First-principles data

Co2Mg2La3 (C2/m) was studied in r2SCAN, where its cell volume V (Z = 2) equals 378.7 Å³.

AlMg2SbN4 (Pc) was studied in r2SCAN+rVV10, where its unit cell volume (Z = 2) equals 200.2 Å³.

Within SevenNet-l3i5 (machine-learned potential), PtNb (P4/nmm) is found to have a conventional cell volume of 67.96 Å³ and a number of atoms in the cell of 4.

Al2TeSBr2 (P-1) was studied in MACE-MPA-0+D3(BJ) (machine-learned potential), where its unit cell volume equals 358.5 Å³ and its number of atoms in the cell equals 12.

Al2LaGe2 (P-3m1) was studied in SevenNet-l3i5 (machine-learned potential), where its unit cell volume equals 114.2 Å³ and its number of formula units Z equals 1.

schreibersite (triiron phosphide) was studied in r2SCAN, where its unit-cell volume equals 363.5 Å³ and its number of atoms in the cell equals 32.

Within r2SCAN, ZnIrHf2 (P2_1/m) is found to have a conventional cell volume (Z = 2) of 145.5 Å³.

Within SevenNet-0 (machine-learned potential), CsPbF3 (I4/mcm) is found to have a conventional cell volume (20 atoms) of 462.3 Å³ and a volume per atom of 23.11 Å³.

HgCdSTe (P4/mmm) was studied in r2SCAN, where its unit cell volume equals 98.58 Å³ and its number of formula units Z equals 1.

rock-salt cobalt(II) oxide was studied in BEEF-vdW, where its volume of the unit cell equals 78.72 Å³ and its number of formula units Z equals 4.

Within PET-OMAD-S (machine-learned potential), D022 Pd3Ta is found to have a volume of the unit cell of 119.3 Å³ and a number of atoms in the cell of 8.

W4Ti (C2/m) was studied in PET-MAD-S 1.6 (machine-learned potential), where its cell volume V (Z = 2) equals 159.7 Å³.

Within BLYP, NiFeMn (P3m1) is found to have a cell volume (Z = 1) of 33.15 Å³ and a volume per atom of 11.05 Å³.

IrAl2 (Pmmm) was studied in optB86b-vdW, where its cell volume equals 86.00 Å³, its number of formula units Z equals 2 and its volume per atom equals 14.33 Å³.

Within PET-OMAD-S (machine-learned potential), SnAg2SrS2Se2 (C2) is found to have a cell volume V (Z = 2) of 391.0 Å³ and a volume per atom of 24.44 Å³.

NiFe (R-3m) was studied in EAM (force field), where its volume of the unit cell (hexagonal axes, 6 atoms) equals 63.69 Å³ and its volume per atom equals 10.62 Å³.